DFT results

- PdPt (Pmmn, No. 59): DFT (r2SCAN) absolute value of the spin moment μS at the Pd site (SOC included) 0.00 Bohr magnetons, absolute value of the spin moment μS at the Pt site (SOC included) 0.00 Bohr magnetons, net spin moment with SOC 0.00 μB per formula unit
- NaTl2TiI6 (P1): r2SCAN+U+rVV10 absolute value of the spin moment μS at the Ti site (SOC included) 0.96 Bohr magnetons, net spin moment with SOC 1.00 μB per formula unit
- BiTcO4F (C2/m): DFT (r2SCAN) absolute value of the spin moment μS at the Tc site (SOC included) 0.34 Bohr magnetons
- TlBe2WF8 (R-3): r2SCAN+U absolute value of the spin moment μS at the W site (SOC included) 1.52 Bohr magnetons, net spin moment with SOC 2.96 μB per formula unit
- Tl2OsBr4F2 (C2/m, No. 12): r2SCAN+rVV10 absolute value of the spin moment μS at the Os site (SOC included) 0.89 Bohr magnetons
- KOsCl2F6 (Pmmn): r2SCAN+rVV10 absolute value of the spin moment μS at the Os site (SOC included) 1.35 Bohr magnetons
- K4ThPu3Se8 (R-3m, No. 166): r2SCAN+rVV10 absolute value of the spin moment μS at the Pu site (SOC included) 4.86 Bohr magnetons, net spin moment with SOC 15.54 μB per formula unit
- Tl2MnUTe4 (P2/m, No. 10): r2SCAN+rVV10 absolute value of the spin moment μS at the Mn site (SOC included) 4.48 Bohr magnetons, absolute value of the spin moment μS at the U site (SOC included) 2.14 Bohr magnetons, net spin moment with SOC 6.92 μB per formula unit